Computed values

When antifluorite Rb2Te [Fm-3m] is calculated with PBE, the conventional cell volume (12 atoms) is 636.2 Å³ and the volume per atom is 53.02 Å³. When Sr8RhZn2 [C2/m] is calculated with r2SCAN+rVV10, the conventional cell volume is 949.5 Å³, the number of formula units Z is 2 and the volume per atom is 43.16 Å³. We ran PBE+U on Ba3CoIrO6 (barium cobalt iridium oxide) [C2/c] and found that its conventional cell volume is 689.5 Å³ and its number of atoms in the cell is 44. We ran PET-OMAD-S (machine-learned potential) on Ru3Si2 (ruthenium silicide) [P-3m1] and found that its conventional cell volume (Z = 1) is 68.48 Å³ and its volume per atom is 13.70 Å³. When LaSBr [P4/nmm] is calculated with optB88-vdW, the conventional cell volume is 158.9 Å³ and the number of atoms in the cell is 6. When SbGaF6 [R-3] is calculated with HSE06, the conventional cell volume (hexagonal axes) is 384.4 Å³, the number of formula units Z is 3 and the volume per atom is 16.02 Å³. When CsLiMoO4 [P63] is calculated with HSE06, the conventional cell volume is 276.1 Å³ and the number of formula units Z is 2. When LaNbO4 (lanthanum niobium oxide) [Pmn21] is calculated with PBEsol, the conventional cell volume (12 atoms) is 183.3 Å³ and the volume per atom is 15.27 Å³. We ran MACE-MPA-0+D3(BJ) (machine-learned potential) on 3R-MoSe2 [R3m] and found that its conventional cell volume (hexagonal axes, Z = 3) is 181.7 Å³. We ran r2SCAN+rVV10 on PtV5F24 (platinum vanadium fluoride) [P-1] and found that its conventional cell volume is 360.9 Å³ and its number of formula units Z is 1. We ran PBE+D3(BJ) on PbSiP2 [P3m1] and found that its conventional cell volume (4 atoms) is 101.5 Å³. We ran TPSS on Y4As2Se3 [P-6m2] and found that its conventional cell volume (9 atoms) is 250.1 Å³.